Simulation summary

PBEsol with spin–orbit coupling run on Ge1 Sb1 Zr1 (space group P4/nmm, #129) finished: TCR at room temperature = 0.37 % per K, electrical resistivity at 77 K = 3.0 uOhm cm, resistivity of a 8 nm nanowire along the most favorable of the three axes at room temperature = 36 uOhm cm, current-weighted MFP at room temperature = 9.6 nm, Drude lifetime τD at room temperature = 13 fs, electronic heat conductivity λe at room temperature by the Wiedemann–Franz–Lorenz law = 35 W m-1 K-1
r2SCAN run on BaCu2Sb2 (space group P4/nmm) finished: TCR at room temperature = 0.35 % per K, electrical resistivity at 77 K = 3.6 uOhm cm, resistivity of a 8 nm nanowire along the most favorable of the three axes at room temperature = 34 uOhm cm, current-weighted MFP at room temperature = 12 nm, Drude lifetime τD at room temperature = 13 fs, electronic heat conductivity λe at room temperature by the Wiedemann–Franz–Lorenz law = 41 W m-1 K-1
r2SCAN run on zirconium silicon telluride (space group P4/nmm, #129) finished: TCR at room temperature = 0.39 % per K, electrical resistivity at 77 K = 2.0 uOhm cm, resistivity of a 8 nm nanowire along the most favorable of the three axes at room temperature = 35 uOhm cm, current-weighted MFP at room temperature = 15 nm, Drude lifetime τD at room temperature = 21 fs, electronic heat conductivity λe at room temperature by the Wiedemann–Franz–Lorenz law = 38 W m-1 K-1
PBEsol with spin–orbit coupling run on Cu1 Hf1 Si2 (space group P4/nmm, #129) finished: TCR at room temperature = 0.39 % per K, electrical resistivity at 77 K = 2.3 uOhm cm, resistivity of a 8 nm nanowire along the most favorable of the three axes at room temperature = 36 uOhm cm, current-weighted MFP at room temperature = 8.2 nm, Drude lifetime τD at room temperature = 13 fs, electronic heat conductivity λe at room temperature by the Wiedemann–Franz–Lorenz law = 36 W m-1 K-1
PBEsol with spin–orbit coupling run on Ti4AuInN2 (space group P-6m2) finished: TCR at room temperature = 0.42 % per K, electrical resistivity at 77 K = 4.1 uOhm cm, resistivity of a 8 nm nanowire along the most favorable of the three axes at room temperature = 55 uOhm cm, current-weighted MFP at room temperature = 5.7 nm, Drude lifetime τD at room temperature = 14 fs, electronic heat conductivity λe at room temperature by the Wiedemann–Franz–Lorenz law = 17 W m-1 K-1
r2SCAN run on Ga1 Ge3 Y4 (space group Pmm2, #25) finished: TCR at room temperature = 0.36 % per K, electrical resistivity at 77 K = 5.1 uOhm cm, resistivity of a 8 nm nanowire along the most favorable of the three axes at room temperature = 22 uOhm cm, current-weighted MFP at room temperature = 6.4 nm, Drude lifetime τD at room temperature = 12 fs, electronic heat conductivity λe at room temperature by the Wiedemann–Franz–Lorenz law = 22 W m-1 K-1
PBEsol with spin–orbit coupling run on Hf2 Ir1 V3 (space group R-3m, #166) finished: TCR at room temperature = 0.38 % per K, electrical resistivity at 77 K = 2.7 uOhm cm, resistivity of a 8 nm nanowire along the most favorable of the three axes at room temperature = 37 uOhm cm, current-weighted MFP at room temperature = 9.1 nm, Drude lifetime τD at room temperature = 21 fs, electronic heat conductivity λe at room temperature by the Wiedemann–Franz–Lorenz law = 31 W m-1 K-1
r2SCAN run on ScMgRh4Al2 (space group P4/mmm) finished: TCR at room temperature = 0.38 % per K, electrical resistivity at 77 K = 0.58 uOhm cm, resistivity of a 8 nm nanowire along the most favorable of the three axes at room temperature = 17 uOhm cm, current-weighted MFP at room temperature = 47 nm, Drude lifetime τD at room temperature = 57 fs, electronic heat conductivity λe at room temperature by the Wiedemann–Franz–Lorenz law = 160 W m-1 K-1
r2SCAN run on Sc2Rh4InGa (space group P4/mmm) finished: TCR at room temperature = 0.37 % per K, electrical resistivity at 77 K = 1.3 uOhm cm, resistivity of a 8 nm nanowire along the most favorable of the three axes at room temperature = 39 uOhm cm, current-weighted MFP at room temperature = 41 nm, Drude lifetime τD at room temperature = 59 fs, electronic heat conductivity λe at room temperature by the Wiedemann–Franz–Lorenz law = 80 W m-1 K-1
PBEsol with spin–orbit coupling run on Rh2 Sn2 Sr1 (space group P4/nmm, #129) finished: TCR at room temperature = 0.35 % per K, electrical resistivity at 77 K = 7.6 uOhm cm, resistivity of a 8 nm nanowire along the most favorable of the three axes at room temperature = 43 uOhm cm, current-weighted MFP at room temperature = 5.7 nm, Drude lifetime τD at room temperature = 10 fs, electronic heat conductivity λe at room temperature by the Wiedemann–Franz–Lorenz law = 20 W m-1 K-1
r2SCAN run on Ca1 Zn4 (space group I4/mmm, #139) finished: TCR at room temperature = 0.35 % per K, electrical resistivity at 77 K = 2.4 uOhm cm, resistivity of a 8 nm nanowire along the most favorable of the three axes at room temperature = 21 uOhm cm, current-weighted MFP at room temperature = 7.5 nm, Drude lifetime τD at room temperature = 7.3 fs, electronic heat conductivity λe at room temperature by the Wiedemann–Franz–Lorenz law = 60 W m-1 K-1
r2SCAN run on Ru4 Ti5 Zn1 (space group P4/mmm, #123) finished: TCR at room temperature = 0.39 % per K, electrical resistivity at 77 K = 1.7 uOhm cm, resistivity of a 8 nm nanowire along the most favorable of the three axes at room temperature = 45 uOhm cm, current-weighted MFP at room temperature = 24 nm, Drude lifetime τD at room temperature = 41 fs, electronic heat conductivity λe at room temperature by the Wiedemann–Franz–Lorenz law = 45 W m-1 K-1
r2SCAN run on Heusler Ni2TiGa finished: TCR at room temperature = 0.35 % per K, electrical resistivity at 77 K = 13 uOhm cm, resistivity of a 8 nm nanowire along the most favorable of the three axes at room temperature = 74 uOhm cm, current-weighted MFP at room temperature = 1.7 nm, Drude lifetime τD at room temperature = 4.7 fs, electronic heat conductivity λe at room temperature by the Wiedemann–Franz–Lorenz law = 11 W m-1 K-1
PBEsol with spin–orbit coupling run on Hf2 Nb1 Te2 (space group I4/mmm, #139) finished: TCR at room temperature = 0.36 % per K, electrical resistivity at 77 K = 5.3 uOhm cm, resistivity of a 8 nm nanowire along the most favorable of the three axes at room temperature = 40 uOhm cm, current-weighted MFP at room temperature = 6.9 nm, Drude lifetime τD at room temperature = 13 fs, electronic heat conductivity λe at room temperature by the Wiedemann–Franz–Lorenz law = 24 W m-1 K-1
PBEsol with spin–orbit coupling run on Pt5 Si1 Tl1 (space group P4/mmm, #123) finished: TCR at room temperature = 0.35 % per K, electrical resistivity at 77 K = 5.6 uOhm cm, resistivity of a 8 nm nanowire along the most favorable of the three axes at room temperature = 38 uOhm cm, current-weighted MFP at room temperature = 6.5 nm, Drude lifetime τD at room temperature = 12 fs, electronic heat conductivity λe at room temperature by the Wiedemann–Franz–Lorenz law = 27 W m-1 K-1
r2SCAN run on Mg1 Pd5 Zn2 (space group I4/mmm, #139) finished: TCR at room temperature = 0.35 % per K, electrical resistivity at 77 K = 1.3 uOhm cm, resistivity of a 8 nm nanowire along the most favorable of the three axes at room temperature = 31 uOhm cm, current-weighted MFP at room temperature = 34 nm, Drude lifetime τD at room temperature = 40 fs, electronic heat conductivity λe at room temperature by the Wiedemann–Franz–Lorenz law = 99 W m-1 K-1
r2SCAN run on In2 N1 Sc2 (space group R-3m, #166) finished: TCR at room temperature = 0.38 % per K, electrical resistivity at 77 K = 3.5 uOhm cm, resistivity of a 8 nm nanowire along the most favorable of the three axes at room temperature = 24 uOhm cm, current-weighted MFP at room temperature = 6.6 nm, Drude lifetime τD at room temperature = 8.8 fs, electronic heat conductivity λe at room temperature by the Wiedemann–Franz–Lorenz law = 33 W m-1 K-1
PBEsol with spin–orbit coupling run on B1 Mg2 Pt5 (space group I4mm, #107) finished: TCR at room temperature = 0.36 % per K, electrical resistivity at 77 K = 3.3 uOhm cm, resistivity of a 8 nm nanowire along the most favorable of the three axes at room temperature = 29 uOhm cm, current-weighted MFP at room temperature = 11 nm, Drude lifetime τD at room temperature = 19 fs, electronic heat conductivity λe at room temperature by the Wiedemann–Franz–Lorenz law = 42 W m-1 K-1
PBEsol with spin–orbit coupling run on BaIrP (space group P213) finished: TCR at room temperature = 0.38 % per K, electrical resistivity at 77 K = 12 uOhm cm, resistivity of a 8 nm nanowire along the most favorable of the three axes at room temperature = 120 uOhm cm, current-weighted MFP at room temperature = 5.6 nm, Drude lifetime τD at room temperature = 13 fs, electronic heat conductivity λe at room temperature by the Wiedemann–Franz–Lorenz law = 9.0 W m-1 K-1
PBEsol with spin–orbit coupling run on Nb1 Pt2 (space group Immm, #71) finished: TCR at room temperature = 0.36 % per K, electrical resistivity at 77 K = 2.1 uOhm cm, resistivity of a 8 nm nanowire along the most favorable of the three axes at room temperature = 12 uOhm cm, current-weighted MFP at room temperature = 7.9 nm, Drude lifetime τD at room temperature = 10 fs, electronic heat conductivity λe at room temperature by the Wiedemann–Franz–Lorenz law = 55 W m-1 K-1